{"compound": "CmBr2", "space_group": "P63/mmc, No. 194", "method": "r2SCAN+rVV10 shifted to the HSE06 gap", "refractive index at long wavelengths": 2.30, "electronic permittivity": 5.29, "refractive index at 589 nm": 2.49, "birefringence at long wavelengths": 0.311, "birefringence at 589 nm": 0.494, "onset of direct absorption at 1 per μm [eV]": 2.32}
{"compound": "MgO", "space_group": "P63mc", "method": "r2SCAN shifted to the HSE06 gap", "refractive index at long wavelengths": 1.64, "electronic permittivity": 2.68, "refractive index at 589 nm": 1.66, "birefringence at long wavelengths": 0.006, "birefringence at 589 nm": 0.007, "Abbe number": 43, "observed": "MgO (Fm-3m): electronic permittivity 2.95 (table mostly at 300 K); MgO (periclase, Fm-3m): refractive index 1.735 (at 589 nm)"}
{"compound": "NpKRb2S4", "space_group": "P2/m, No. 10", "method": "r2SCAN+rVV10 shifted to the HSE06 gap", "refractive index at long wavelengths": 2.24, "electronic permittivity": 5.00, "refractive index at 589 nm": 3.49, "birefringence at long wavelengths": 0.320, "birefringence at 589 nm": 2.615, "onset of direct absorption at 1 per μm [eV]": 2.03}
{"compound": "Sn2AuSeS3", "space_group": "R-3m, No. 166", "method": "r2SCAN+rVV10 shifted to the HSE06 gap", "refractive index at long wavelengths": 3.03, "electronic permittivity": 9.17, "refractive index at 589 nm": 3.64, "birefringence at long wavelengths": 0.330, "birefringence at 589 nm": 0.832, "onset of direct absorption at 1 per μm [eV]": 1.32}
{"compound": "Tl2LiAsBr6", "space_group": "R-3, No. 148", "method": "r2SCAN+rVV10 shifted to the HSE06 gap", "refractive index at long wavelengths": 2.32, "electronic permittivity": 5.40, "refractive index at 589 nm": 2.48, "birefringence at long wavelengths": 0.016, "birefringence at 589 nm": 0.008, "Abbe number": 11}
{"compound": "VNa2As2", "space_group": "Ibam, No. 72", "method": "r2SCAN shifted to the HSE06 gap", "refractive index at long wavelengths": 3.31, "electronic permittivity": 11.0, "refractive index at 589 nm": 2.90, "birefringence at long wavelengths": 2.000, "birefringence at 589 nm": 0.193, "onset of direct absorption at 1 per μm [eV]": 0.97}
{"compound": "TiURbO5", "space_group": "C2/c, No. 15", "method": "r2SCAN+U shifted to the HSE06 gap", "refractive index at long wavelengths": 1.92, "electronic permittivity": 3.67, "refractive index at 589 nm": 1.96, "birefringence at long wavelengths": 0.060, "birefringence at 589 nm": 0.065, "Abbe number": 29}
{"compound": "C8H24As6BiN2RbS12", "space_group": "R-3", "method": "r2SCAN shifted to the HSE06 gap+SOC", "refractive index at long wavelengths": 2.34, "electronic permittivity": 5.45, "refractive index at 589 nm": 2.55, "birefringence at long wavelengths": 0.293, "birefringence at 589 nm": 0.398, "Abbe number": 5.0}
{"compound": "SrB2S3O13", "space_group": "Pnma, No. 62", "method": "r2SCAN shifted to the HSE06 gap", "refractive index at long wavelengths": 1.60, "electronic permittivity": 2.57, "refractive index at 589 nm": 1.61, "birefringence at long wavelengths": 0.006, "birefringence at 589 nm": 0.006, "Abbe number": 91}
{"compound": "C32H28Br2CuN4", "space_group": "P-1, No. 2", "method": "r2SCAN+rVV10 shifted to the HSE06 gap", "refractive index at long wavelengths": 1.83, "electronic permittivity": 3.34, "refractive index at 589 nm": 1.88, "birefringence at long wavelengths": 0.195, "birefringence at 589 nm": 0.205, "Abbe number": 19}
{"compound": "NaCHN4·H2O", "space_group": "Pmma, No. 51", "method": "r2SCAN+rVV10 shifted to the HSE06 gap", "refractive index at long wavelengths": 1.62, "electronic permittivity": 2.61, "refractive index at 589 nm": 1.64, "birefringence at long wavelengths": 0.266, "birefringence at 589 nm": 0.281, "Abbe number": 47}
{"compound": "Cu5LiBr6", "space_group": "P3m1, No. 156", "method": "r2SCAN+rVV10 shifted to the HSE06 gap", "refractive index at long wavelengths": 2.03, "electronic permittivity": 4.11, "refractive index at 589 nm": 2.09, "birefringence at long wavelengths": 0.026, "birefringence at 589 nm": 0.030, "onset of direct absorption at 1 per μm [eV]": 2.97}
{"compound": "Rh2SeSCl2", "space_group": "Cm, No. 8", "method": "r2SCAN+rVV10 shifted to the HSE06 gap", "refractive index at long wavelengths": 2.90, "electronic permittivity": 8.41, "refractive index at 589 nm": 3.36, "birefringence at long wavelengths": 0.480, "birefringence at 589 nm": 0.589, "onset of direct absorption at 1 per μm [eV]": 2.25}
{"compound": "TcCuF7", "space_group": "C2/c, No. 15", "method": "r2SCAN shifted to the HSE06 gap", "refractive index at long wavelengths": 1.68, "electronic permittivity": 2.82, "refractive index at 589 nm": 1.76, "birefringence at long wavelengths": 0.101, "birefringence at 589 nm": 0.146, "onset of direct absorption at 1 per μm [eV]": 2.52}
{"compound": "CuBaSi2P3", "space_group": "P21/m, No. 11", "method": "r2SCAN shifted to the HSE06 gap", "refractive index at long wavelengths": 3.05, "electronic permittivity": 9.32, "refractive index at 589 nm": 3.52, "birefringence at long wavelengths": 0.338, "birefringence at 589 nm": 0.620, "onset of direct absorption at 1 per μm [eV]": 2.06}
{"compound": "SnCdNa2Se4", "space_group": "I-4, No. 82", "method": "r2SCAN+rVV10 shifted to the HSE06 gap", "refractive index at long wavelengths": 2.27, "electronic permittivity": 5.14, "refractive index at 589 nm": 2.47, "birefringence at long wavelengths": 0.081, "birefringence at 589 nm": 0.029, "onset of direct absorption at 1 per μm [eV]": 2.35}
{"compound": "Sr2AgUS5", "space_group": "Cmc21", "method": "r2SCAN+rVV10 shifted to the HSE06 gap", "refractive index at long wavelengths": 2.53, "electronic permittivity": 6.41, "refractive index at 589 nm": 2.83, "birefringence at long wavelengths": 0.249, "birefringence at 589 nm": 0.399, "onset of direct absorption at 1 per μm [eV]": 1.52}
{"compound": "potassium hexabromohafnate (K2HfBr6)", "space_group": "Fm-3m, No. 225", "method": "r2SCAN+rVV10 shifted to the HSE06 gap", "refractive index at long wavelengths": 1.88, "electronic permittivity": 3.54, "refractive index at 589 nm": 1.94, "Abbe number": 21, "onset of direct absorption at 1 per μm [eV]": 4.35, "computed onset above band gap [eV]": 0.14}
{"compound": "Hf2ON2", "space_group": "P1, No. 1", "method": "r2SCAN shifted to the HSE06 gap", "refractive index at long wavelengths": 2.49, "electronic permittivity": 6.20, "refractive index at 589 nm": 2.59, "birefringence at long wavelengths": 0.035, "birefringence at 589 nm": 0.042, "Abbe number": 20}
{"compound": "Bi2TeSeCl2", "space_group": "P3m1, No. 156", "method": "r2SCAN+rVV10 shifted to the HSE06 gap", "refractive index at long wavelengths": 2.89, "electronic permittivity": 8.37, "refractive index at 589 nm": 3.29, "birefringence at long wavelengths": 0.293, "birefringence at 589 nm": 0.472, "onset of direct absorption at 1 per μm [eV]": 1.84}
{"compound": "GdCsTe2", "space_group": "R-3m, No. 166", "method": "r2SCAN+rVV10 shifted to the HSE06 gap", "refractive index at long wavelengths": 2.49, "electronic permittivity": 6.18, "refractive index at 589 nm": 2.84, "birefringence at long wavelengths": 0.125, "birefringence at 589 nm": 0.309, "onset of direct absorption at 1 per μm [eV]": 2.32}
{"compound": "RbSrScCl6", "space_group": "P-31c", "method": "r2SCAN+rVV10 shifted to the HSE06 gap", "refractive index at long wavelengths": 1.63, "electronic permittivity": 2.66, "refractive index at 589 nm": 1.66, "birefringence at long wavelengths": 0.016, "birefringence at 589 nm": 0.017, "Abbe number": 38}
{"compound": "MgLa4Te7", "space_group": "Cm, No. 8", "method": "r2SCAN+rVV10 shifted to the HSE06 gap", "refractive index at long wavelengths": 2.94, "electronic permittivity": 8.66, "refractive index at 589 nm": 3.43, "birefringence at long wavelengths": 0.073, "birefringence at 589 nm": 0.190, "onset of direct absorption at 1 per μm [eV]": 1.74}
{"compound": "Sr10As6O24S", "space_group": "P-3, No. 147", "method": "r2SCAN shifted to the HSE06 gap", "refractive index at long wavelengths": 1.75, "electronic permittivity": 3.06, "refractive index at 589 nm": 1.77, "birefringence at long wavelengths": 0.000, "birefringence at 589 nm": 0.001, "Abbe number": 45}